DFT results

PBE+U run on monoclinic Bi2Cr2Fe2O9 (P2_1/c) finished: net magnetic moment = 0.00 μB/formula unit
r2SCAN+D4 run on rhombohedral PH4F (R3m) finished: magnetic moment per formula unit = 0.00 μB
r2SCAN run on triclinic BaGa2SiS6 (P1) finished: magnetic moment = 0.00 μB per formula unit
r2SCAN run on orthorhombic LiLuO2 (Pca2_1) finished: total magnetic moment per formula unit = 0.00 μB
r2SCAN run on tetragonal KMnCl3 (P4/mbm) (remark: not the ground state) finished: magnetic moment per formula unit = 5.0 μB
PBEsol run on orthorhombic Zn4Fe4CO (Pmmm) (remark: another spin order may be lower) finished: magnetic moment = 9.65 μB/formula unit
r2SCAN run on tetragonal Zr6AlGe (P-4) (remark: the magnetic order is undecided) finished: total spin moment per formula unit = 0.57 μB
LDA run on FeIr3 (P4/mmm) finished: net magnetic moment per formula unit = 0.00 μB
WC run on CoAlGe (P4/nmm) finished: total spin moment = 0.42 μB per formula unit
SCAN run on cubic TiH2 finished: net moment = 0.23 μB per formula unit
r2SCAN+U run on orthorhombic Zn4FeO5 (Aem2) finished: total spin moment = 0.00 μB/formula unit
r2SCAN run on tetragonal MnRh2Ga3 (P4/mmm) finished: magnetic moment = 0.00 μB/formula unit
r2SCAN+rVV10 run on tetragonal BaNi2P4 (I4/mmm) finished: total spin moment = 0.00 μB per formula unit
revTPSS run on tetragonal SrPd4Al8 (I4/mmm) finished: net moment = 0.00 μB per formula unit
r2SCAN+U run on cubic Al3MoO6 (Ia-3) finished: net moment = 0.00 μB per formula unit
PBEsol run on Mg2GdNi9 (R-3m) (remark: doubtful) finished: magnetic moment = 5.25 μB per formula unit